Pb2TiO(SeO3)2ClF (P2_1)
functional: DFT-r2SCAN
electron–LO-phonon coupling constant αe: 8.26
Fröhlich coupling constant α for holes: 6.60
average LO phonon energy: 44 meV